Calculated properties

Crystal, Space group, Theory, Result
ZnScPO, "R-3m, #166", MACE-MPA-0+D3(BJ) (machine-learned potential), cell volume (hexagonal axes) 346.1 Å³; number of atoms in the cell 24
Zn4Sr3As2O4, "I4/mmm, #139", DFT-HSE06, unit cell volume 428.5 Å³; number of atoms in the cell 26
cadmium oxide CdO, "P63/mmc, #194", DFT-HSE06, unit cell volume 61.33 Å³; number of formula units Z 2
zinc cadmium telluride Zn3CdTe4, "P-43m, #215", PET-OMat-S+D3(BJ) (machine-learned potential), volume of the unit cell 237.9 Å³; number of formula units Z 1
In2Al2N2PAs, "Cm, #8", PET-OMat-S (machine-learned potential), cell volume V 295.4 Å³; number of atoms in the cell 16
alpha-quartz SiO2, "P3221, #154", DFT-PBEsol, cell volume V (9 atoms) 116.1 Å³
Ag4AuIn intermetallic, "C2/m, #12", DFT-r2SCAN, volume of the conventional unit cell 215.8 Å³; number of formula units Z 2
Ta8SeS3, "I4mm, #107", BEEF-vdW, volume of the conventional unit cell 443.9 Å³; number of formula units Z 2
titanium nickel silicide Ti7NiSi8, "Pm, #6", DFT-PBEsol, unit-cell volume (16 atoms) 227.2 Å³
PbSi7C8, P3m1, DFT-PBEsol, cell volume V 179.1 Å³; number of atoms in the cell 16
Mg2VN3, Cmc21, r2SCAN+rVV10, volume of the unit cell 285.8 Å³; number of formula units Z 4
BaSc2ZrS6, P312, r2SCAN+rVV10, cell volume 267.7 Å³; number of atoms in the cell 10
vanadium silver gold sulfide V4AgAuS8, "Cm, #8", DFT-PBEsol, unit cell volume (Z = 2) 513.5 Å³
Cu, -, DFT-PBE, unit cell volume (4 atoms) 47.80 Å³
sodium rubidium hydride NaRb3H4, "Pmmm, #47", PET-OMat-S (machine-learned potential), unit cell volume 194.7 Å³; number of formula units Z 1
Sr2SnSe4, Ama2, DFT-r2SCAN, unit cell volume 864.9 Å³; number of atoms in the cell 28
molybdenum selenide MoSe2, "Pa-3, #205", SevenNet-l3i5 (machine-learned potential), unit cell volume (12 atoms) 242.3 Å³; volume per atom 20.19 Å³
Zr2Pd2AlSb, I-42d, DFT-HSE06, unit cell volume (24 atoms) 490.3 Å³
lithium zinc fluoride LiZnF3, "Pm-3m, #221", DFT (LDA), unit cell volume 42.80 Å³; number of formula units Z 1
nickeline (NiAs), -, PET-OMat-S (machine-learned potential), volume of the conventional unit cell 57.48 Å³; number of formula units Z 2
TaTiGe2Si2, "F222, #22", r2SCAN+SOC, conventional cell volume 360.5 Å³; number of formula units Z 4
scandium gallium nitride ScGa7N8, "Cm, #8", r2SCAN+rVV10, conventional cell volume 373.4 Å³; number of formula units Z 2
PtNi3Al4 intermetallic, "Pm, #6", DFT-PBE, cell volume V (8 atoms) 104.4 Å³; volume per atom 13.05 Å³
lead tin mercury telluride Pb3Sn2HgTe6, "C2/m, #12", DFT-r2SCAN, unit cell volume (24 atoms) 788.8 Å³
Co2FeNi6, P-1, EAM (force field), unit cell volume (Z = 1) 99.20 Å³
tantalum molybdenum silicide TaMoSi, "P-62m, #189", DFT-PBEsol, volume of the conventional unit cell (9 atoms) 135.3 Å³
ScCdAu4 intermetallic, "F-43m, #216", MACE-MPA-0 (machine-learned potential), unit-cell volume 473.4 Å³; number of formula units Z 4; volume per atom 19.72 Å³
LuAsO4, "I41/amd, #141", DFT (LDA), volume of the conventional unit cell 294.7 Å³; number of atoms in the cell 24; volume per atom 12.28 Å³
hafnium copper bromide Hf2CuBr, "P4/nmm, #129", DFT-PBE, cell volume V 172.3 Å³; number of formula units Z 2
scheelite ThGeO4, -, r2SCAN+D3(BJ), unit cell volume 304.3 Å³; number of formula units Z 4; volume per atom 12.68 Å³
lead germanide PbGe5, "I-4m2, #119", revTPSS, volume of the unit cell 312.4 Å³; number of atoms in the cell 12
ordered Ge0.25Si0.75O2, "C2/m, #12", DFT-r2SCAN, unit cell volume 195.7 Å³; number of atoms in the cell 24; volume per atom 8.153 Å³